crystal & symmetry & functional & result \\
\hline
β-TaNO & P21/c & r²SCAN+D3(BJ)-ATM & unit cell volume (12 atoms) 127.4 Å³ \\
ScSbTe3 & No. 62 & r²SCAN+D4 & cell volume V (Z = 4) 654.8 Å³; volume per atom 32.74 Å³ \\
TiYTa2O8 & No. 5 & r2SCAN & volume of the conventional unit cell 273.4 Å³; number of atoms in the cell 24 \\
AgGeSeS2 & No. 12 & HSE06+D3(BJ) & unit-cell volume (Z = 4) 439.8 Å³ \\
Mg4SSeTe2 & No. 123 & PBE & unit-cell volume 185.8 Å³; number of formula units Z 1 \\
LaTaO4 & No. 14 & r2SCAN & unit-cell volume 982.8 Å³; number of formula units Z 12 \\
ScHfIr2 & No. 71 & HSE12s & unit cell volume 135.3 Å³; number of atoms in the cell 8 \\
AlBAsSb & No. 160 & LDA & cell volume (hexagonal axes) 224.4 Å³; number of formula units Z 3 \\